Formula & Symmetry & Method & Result \\
\hline
tetragonal thallium monoselenide & - & PBEsol & unit cell volume 441.3 Å³; number of atoms in the cell 16 \\
Pt3 W1 & Pm-3m & HSE06 & conventional cell volume (4 atoms) 60.70 Å³; volume per atom 15.18 Å³ \\
LaAg6Al6 & Immm & r2SCAN & conventional cell volume 464.9 Å³; number of formula units Z 2 \\
O4 Si1 Sn1 & C2 & PBE & unit-cell volume 444.3 Å³; number of formula units Z 4 \\